C4H14N16O2 (P-1) | r2SCAN+rVV10 | nearest neighbours (H–N) 1.01 Å | nearest neighbours (O–N) 1.28 Å | nearest neighbours (C–N) 1.32 Å | nearest neighbours (N–N) 1.33 Å
Cu2U3S7 (P63) | DFT-r2SCAN | nearest neighbours (Cu–S) 2.20 Å | nearest neighbours (U–S) 2.65 Å